Computed values

According to r2SCAN meta-GGA, a (101̄0) slab of Al₃Au₂RhHf₃ (No. 189) (5.8 Å film) has an average distance from each atom to its closest neighbor of 2.562 Å, a z_max − z_min of the slab's atomic positions of 4.348 Å and a shortest interatomic distance of 2.514 Å.